| crystal | space group | case | functional | remark | transition level above valence band (0/-1) [eV] | transition level below conduction band (0/-1) [eV] |
|---|---|---|---|---|---|---|
| YAg2GaS4 | P1 | Ag vacancy, site 1a at 0.22 0.94 0.44 | r2SCAN with HSE06 band edges | further charges may be stable | 0.55 | 1.20 |